Calculated properties

Compound & Space group & Functional & Result \\
\hline
BaAuZnGa2 & I-4m2 & r2SCAN & volume of the conventional unit cell (Z = 2) 224.8 Å³ \\
HfTa2Nb2N5 & I4mm & PBEsol & cell volume V (Z = 2) 214.1 Å³; volume per atom 10.70 Å³ \\